Calculations on Hf3TiSi4 (Pm) with r²SCAN yield an elastic constant (C46) of -2.1 GPa.

Calculations on Y2ScGa2 (P4/mbm) with r²SCAN yield an elastic constant (C11) of 131 GPa, an elastic constant (C12) of 34.3 GPa, an elastic constant (C13) of 52.1 GPa, an elastic constant (C33) of 108 GPa, an elastic constant (C44) of 65.3 GPa and an elastic constant (C66) of 64.8 GPa.